compound  symmetry  theory  remark  result  measured
CaWO4  I41/a  r2SCAN+D3  -  ΔHf -2.90 eV atom⁻¹  formation enthalpy -1640.2 kJ/mol, or -2.8333 eV/atom (tetragonal, 298 K)
a-SiO2/largely crystalline HfO2 with a dipole layer of mixed oxide, 50% La plus 50% Zr  -  r2SCAN  a learned potential made the glass  threshold-voltage change (ΔVTH) -0.437 V; increase in stack thickness 2.801 Å; excess energy per cation over the crystalline oxide -0.089 eV  -